DFT results

r2SCAN+rVV10 predicts that a-(Ta₂O₅)₀.₄₉₁(Ga₂O₃)₀.₂₆₃(HfO₂)₀.₂₄₆ (remark: a learned potential made the glass) has a mass per unit volume of 7.08 g/cm^3.
r2SCAN gives Hf₆MnTe₂ (space group P6̄2m) a theoretical density of 12.34 g/cm^3, a cohesion energy of 5.49 eV atom⁻¹ and a DOS(EF) of 0.491 per eV per atom.
r2SCAN gives Mn₂Co₃Al (space group Cmmm) a theoretical density of 7.62 g/cm^3, an energy above the lowest-energy combination of other phases of 36 meV per atom, a cohesion energy of 4.31 eV atom⁻¹ and a DOS(EF) of 0.37 per eV per atom.
r2SCAN+rVV10 gives a-Ge₄₁Sb₂₅Se₃₄ (remark: a learned potential made the glass) a mass per unit volume of 5.25 g/cm^3.
r2SCAN+rVV10 predicts that a-As₃₈Te₂₅Se₃₇ (remark: a learned potential made the glass) has a mass per unit volume of 4.85 g/cm^3.
r2SCAN predicts that Mn3Si5 (space group P-4n2) has a theoretical density of 5.34 g/cm^3.
r2SCAN predicts that MoNiB₂ (space group Pnma) has a theoretical density of 8.05 g/cm^3, an energy above the lowest-energy combination of other phases of -3 meV per atom, a cohesion energy of 6.08 eV atom⁻¹ and a DOS(EF) of 0.28 per eV per atom.
r2SCAN+U gives Ti₃TaO₈ (space group P2) a theoretical density of 5.82 g/cm^3.
r2SCAN gives Co₂Al₂Ge (space group P3̄m1) a theoretical density of 6.15 g/cm^3, an energy above the lowest-energy combination of other phases of 123 meV per atom, a cohesion energy of 4.40 eV atom⁻¹ and a DOS(EF) of 0.59 per eV per atom.
r2SCAN gives Co₃CdN (space group Pm3̄m) a theoretical density of 9.02 g/cm^3, an energy above the lowest-energy combination of other phases of 77 meV per atom, a cohesion energy of 3.93 eV atom⁻¹ and a DOS(EF) of 0.55 per eV per atom.
r2SCAN+rVV10 predicts that amorphous Si55Al45 oxynitride with 31% N (remark: a learned potential made the glass) has a mass per unit volume of 2.92 g/cm^3.
r2SCAN+rVV10 gives RbScTeSe (space group R3m) a theoretical density of 4.63 g/cm^3, an energy above the lowest-energy combination of other phases of 16 meV per atom and a cohesion energy of 4.22 eV atom⁻¹.
r2SCAN gives SrZnAl2S5 (space group P21212) a theoretical density of 2.96 g/cm^3, an energy above the lowest-energy combination of other phases of 64 meV per atom and a cohesion energy of 4.28 eV atom⁻¹.
r2SCAN predicts that Hf₄MoC₅ (space group C2/m) has a theoretical density of 12.07 g/cm^3, an energy above the lowest-energy combination of other phases of 60 meV per atom, a cohesion energy of 7.76 eV atom⁻¹ and a DOS(EF) of 0.27 per eV per atom.
r2SCAN predicts that potassium lead chloride (KPb₂Cl₅) (space group P2₁/c) has a theoretical density of 4.71 g/cm^3, an energy above the lowest-energy combination of other phases of -15 meV per atom and a cohesion energy of 3.25 eV atom⁻¹. When KPb2Cl5 (P21/c) is measured, the density is 4.63 g/cm³ (monoclinic).
r2SCAN gives amorphous Co63Cr20Zr17 (remark: a learned potential made the glass) a density (d) of 7.910 g/cm^3 and an energy of formation ΔEf of 0.113 eV atom⁻¹.